Task: estimate the DFT (LDA) result for BiSb₃Te₆ [Cm] (remark: doubtful: it includes the strain energy of another functional's geometry).
Answer: mixing enthalpy with respect to R3m Bi₂Te₃ and R3m Sb₂Te₃ 1.401 meV/atom